We ran the study of a defect in HSE06 (with r2SCAN's lattice and size correction) on Ni at an interstitial site (Ni_i) in tetragonal Y3Si6N11 (space group P4bm) and found that its donor level below the CBM (HSE06) is 0.85 eV, its E_A − E_VBM of the defect (HSE06) is 4.08 eV and its min(E_T − E_V, E_C − E_T) for the deepest defect level in HSE06 is 0.98 eV.
When a vanadium-for-Mg substitution in monoclinic Mg6Se5S (space group C2/m) is calculated with the study of a defect in HSE06 (with r2SCAN's lattice and size correction), the donor level below the CBM (HSE06) is 1.91 eV and the min(E_T − E_V, E_C − E_T) for the deepest defect level in HSE06 is 0.87 eV.
When a N-for-O substitution (NO) in monoclinic MgC2O4 (space group P21/c) is calculated with the study of a defect in HSE06 (with r2SCAN's lattice and size correction), the donor level below the CBM (HSE06) is 2.80 eV, the E_A − E_VBM of the defect (HSE06) is 2.56 eV and the min(E_T − E_V, E_C − E_T) for the deepest defect level in HSE06 is 2.56 eV.